orthorhombic Co3Ir (Pnma, orthorhombic); r²SCAN; worst-axis resistivity scaling figure of merit ρ0 × λ: 11.2 ×10⁻¹⁶ Ω m²; charge-current spin polarization Pj: 16 %
Ag4F3 (Amm2); r²SCAN; worst-axis resistivity scaling figure of merit ρ0 × λ: 738 ×10⁻¹⁶ Ω m²
YbGa5 (I4/mmm); r²SCAN; worst-axis resistivity scaling figure of merit ρ0 × λ: 44.2 ×10⁻¹⁶ Ω m²
monoclinic PdCu3Al2 (C2/m, monoclinic); r²SCAN; worst-axis resistivity scaling figure of merit ρ0 × λ: 12.5 ×10⁻¹⁶ Ω m²